Simulation summary

Formula	Symmetry	Functional	Result
tetragonal HgZnBe2S4	P-42m, tetragonal	r²SCAN	volume of the unit cell 145.8 Å³; number of formula units Z 1
hexagonal CdGaZr4C2	P-6m2, hexagonal	GGA-PBEsol	volume of the unit cell 137.9 Å³; number of formula units Z 1
rhombohedral SnPbAg2Cl6	R3, rhombohedral	r²SCAN	volume of the unit cell (hexagonal axes, Z = 3) 840.0 Å³
triclinic Sn16Zn15TcAs24N8	P1, triclinic	r²SCAN	volume of the unit cell (Z = 1) 1389 Å³; volume per atom 21.70 Å³